In4BAs4Sb in R3m | DFT (PBEsol) | lowest zone-center optical phonon frequency (negative if imaginary) 30.47 cm^-1
LiScAlBiO6 in R3, +1.5% uniaxial strain along [1-100] | DFT (PBEsol) | lowest zone-center optical phonon frequency (negative if imaginary) 166.7 cm^-1 | direction-averaged optical dielectric constant 5.302 | static refractive index n(0) averaged over directions 2.303
HfPdAgCd in F-43m | PET-OMat-S (machine-learned potential) | lowest zone-center optical phonon frequency (negative if imaginary) 87.79 cm^-1
Fe2GaV in Fm-3m, -0.75% biaxial strain in the (001) plane | PET-MAD-S 1.6 (machine-learned potential) | lowest zone-center optical phonon frequency (negative if imaginary) 235.2 cm^-1
AgCd2InS4 in I-42m | HSE06 hybrid DFT | lowest zone-center optical phonon frequency (negative if imaginary) 47.42 cm^-1
AgPd2Zn in P4/mmm, started as P4/mmm | DFT-LDA | lowest zone-center optical phonon frequency (negative if imaginary) 118.8 cm^-1
ordered Mg0.5Cd0.25Zn0.25O in P-4m2 | r2SCAN meta-GGA | lowest zone-center optical phonon frequency (negative if imaginary) 78.92 cm^-1 | direction-averaged optical dielectric constant 3.695 | static refractive index n(0) averaged over directions 1.922
Sr3STe2 in P-3m1 | PET-OMat-S (machine-learned potential) | lowest zone-center optical phonon frequency (negative if imaginary) 63.92 cm^-1
Cu2ZnSnS4 in I-4 | r2SCAN meta-GGA | lowest zone-center optical phonon frequency (negative if imaginary) 77.14 cm^-1
In3GaAl2N6 in P3m1 | DFT (PBEsol) | lowest zone-center optical phonon frequency (negative if imaginary) 53.40 cm^-1
ZrSn2S4Se2 in Cm, -0.75% biaxial strain in the (010) plane | PET-OMat-S+D3(BJ) (machine-learned potential) | lowest zone-center optical phonon frequency (negative if imaginary) 41.28 cm^-1
ordered Sr0.5Ca0.5Rh2Sn2 in Cmmm, -1.5% uniaxial strain along [001] | r2SCAN meta-GGA | lowest zone-center optical phonon frequency (negative if imaginary) 52.70 cm^-1